Computed values

formula & space group & system & functional & remark & result \\
\hline
Ca(SCN)$_2$·2H$_2$O & Pnma & p-type transport & HSE06+SOC & - & Seebeck coefficient at 900 K (doping 1e+18 per cm³) 797 μV/K; Seebeck coefficient at 900 K (doping 1e+19 per cm³) 599 μV/K; Seebeck coefficient at 900 K (doping 1e+20 per cm³) 400 μV/K; Seebeck coefficient at 900 K (doping 1e+21 per cm³) 201 μV/K \\
RhSnS & P2$_1$/c & electron transport & r²SCAN+SOC & The undoped crystal's own electrons and holes change the coefficient by 10 μV/K or more up to 10¹⁹ per cm³ at 300 K, up to 10²⁰ at 600 K and up to 10²¹ at 900 K, and the second set's often at heavier doping and lower temperature too. Those values, of which some even have their sign reversed, hang on the gap, and on giving electrons and holes the same relaxation time. r2SCAN usually makes a gap too narrow. HSE06 gives these bands a gap of 0.53 eV & Seebeck coefficient at 900 K (doping 1e+18 per cm³) 135 μV/K; Seebeck coefficient at 900 K (doping 1e+19 per cm³) 123 μV/K; Seebeck coefficient at 900 K (doping 1e+20 per cm³) -18 μV/K; Seebeck coefficient at 900 K (doping 1e+21 per cm³) -188 μV/K \\
xenotime TmPO$_4$ & - & p-type transport & r²SCAN+SOC & - & Seebeck coefficient at 900 K (doping 1e+18 per cm³) 863 μV/K; Seebeck coefficient at 900 K (doping 1e+19 per cm³) 664 μV/K; Seebeck coefficient at 900 K (doping 1e+20 per cm³) 467 μV/K; Seebeck coefficient at 900 K (doping 1e+21 per cm³) 275 μV/K \\
beta-HgS & F-43m & electrons & HSE06+SOC & - & Seebeck coefficient at 900 K (doping 1e+18 per cm³) -156 μV/K; Seebeck coefficient at 900 K (doping 1e+19 per cm³) -126 μV/K \\
NaBN2H6 & P21/c & holes & r²SCAN+SOC & The holes are so heavy that they may hop rather than move in bands, which the calculation assumes & Seebeck coefficient at 900 K (doping 1e+18 per cm³) 819 μV/K; Seebeck coefficient at 900 K (doping 1e+19 per cm³) 620 μV/K; Seebeck coefficient at 900 K (doping 1e+20 per cm³) 421 μV/K; Seebeck coefficient at 900 K (doping 1e+21 per cm³) 218 μV/K \\
Ba$_2$Zn$_2$Bi$_2$O & P6$_3$/mmc & p-type transport & r²SCAN+SOC & The undoped crystal's own electrons and holes change the coefficient by 10 μV/K or more up to 10¹⁸ per cm³ at 300 K, up to 10¹⁹ at 600 K and up to 10²⁰ at 900 K, and the second set's often at heavier doping and lower temperature too. Those values, of which some even have their sign reversed, hang on the gap, and on giving electrons and holes the same relaxation time. r2SCAN can close a real gap & Seebeck coefficient at 900 K (doping 1e+18 per cm³) -67 μV/K; Seebeck coefficient at 900 K (doping 1e+20 per cm³) 120 μV/K \\
Ca$_2$Pd$_3$O$_8$ & R-3m & electron transport & r²SCAN+SOC & The undoped crystal's own electrons and holes change the coefficient by 10 μV/K or more up to 10¹⁸ per cm³ at 900 K, and the second set's often at heavier doping and lower temperature too. Those values hang on the gap, and on giving electrons and holes the same relaxation time. r2SCAN usually makes a gap too narrow. HSE06 gives these bands a gap of 2.78 eV & Seebeck coefficient at 900 K (doping 1e+18 per cm³) -649 μV/K; Seebeck coefficient at 900 K (doping 1e+19 per cm³) -587 μV/K; Seebeck coefficient at 900 K (doping 1e+20 per cm³) -392 μV/K; Seebeck coefficient at 900 K (doping 1e+21 per cm³) -192 μV/K \\
Li$_2$SiF$_6$ & P321 & electron transport & HSE06+SOC & - & Seebeck coefficient at 900 K (doping 1e+18 per cm³) -585 μV/K; Seebeck coefficient at 900 K (doping 1e+19 per cm³) -388 μV/K; Seebeck coefficient at 900 K (doping 1e+20 per cm³) -200 μV/K \\